When the (110) surface of tetragonal La5Au (P4/mmm, tetragonal) (7.9 Å film) is calculated with r²SCAN, the average nearest-neighbor distance ⟨d_NN⟩ is 3.284 Å, the film thickness measured between the outermost atomic centers is 5.273 Å and the shortest interatomic distance is 3.152 Å.
We ran r²SCAN on Li2NpN2 (P-3m1) and found that its energy above the convex hull is 0.0 meV/atom, its cohesive energy of the solid is 4.52 eV per atom, its density ρ is 7.93 g/cm3 and its formation energy per atom including spin-orbit coupling is -1.119 eV per atom.